DFT results

When PbHf₂ZrO₇ [P2₁/m] is calculated with PBEsol, the conventional cell volume is 316.4 Å³ and the number of atoms in the cell is 22.
When NiGaSbS4 [Pmc21] is calculated with r2SCAN+rVV10, the conventional cell volume (14 atoms) is 310.5 Å³.
We ran r2SCAN on KMoO₃ [Pm-3m] and found that its conventional cell volume (5 atoms) is 60.10 Å³ and its volume per atom is 12.02 Å³.
When boron phosphide (BP) [P-6m2] is calculated with rev-vdW-DF2, the conventional cell volume is 64.34 Å³ and the number of formula units Z is 2.
When Ga3AlP4 [I-42m] is calculated with r2SCAN, the conventional cell volume is 325.4 Å³ and the number of formula units Z is 2.
When YbPtGa [Pnma] is calculated with r2SCAN, the conventional cell volume is 230.6 Å³ and the number of atoms in the cell is 12.
We ran RPBE on MgZn₂O₃ [Cm] and found that its conventional cell volume is 308.2 Å³ and its number of atoms in the cell is 24.
We ran r2SCAN+U on Na₂Pu₂O₇ [C2/m] and found that its conventional cell volume (Z = 4) is 627.9 Å³ and its volume per atom is 14.27 Å³.
When Mg₃Y₃CuGe₂ [P-62m] is calculated with r2SCAN+D3(BJ), the conventional cell volume (Z = 1) is 189.7 Å³ and the volume per atom is 21.08 Å³.
When CrRuSbO₇ [P2/c] is calculated with r2SCAN+U+rVV10, the conventional cell volume is 418.8 Å³ and the number of atoms in the cell is 40.
When PtAg [P4/nmm] is calculated with PBEsol, the conventional cell volume (Z = 2) is 62.89 Å³.
When copper gallium oxide (CuGaO₂) [P3m1] is calculated with r2SCAN+D4, the conventional cell volume (4 atoms) is 47.03 Å³.